Simulation summary

ZrMn₇Li₁₆Te₈O₄₈ (R3, rhombohedral)
functional: a learned potential, harmonic, on a structure that the potential relaxed and DFT didn't
lowest optical phonon at Γ (negative if imaginary) by a learned potential: 122 cm⁻¹
highest phonon at Γ without the LO shift by a learned potential: 911 cm⁻¹
lowest phonon among the waves that double the cell (negative if imaginary) by a learned potential: 87 cm⁻¹
most imaginary phonon (negative, or 0 if there is none) by a learned potential: 0 cm⁻¹
top of the phonon spectrum by a learned potential: 911 cm⁻¹
mean phonon frequency by a learned potential: 421 cm⁻¹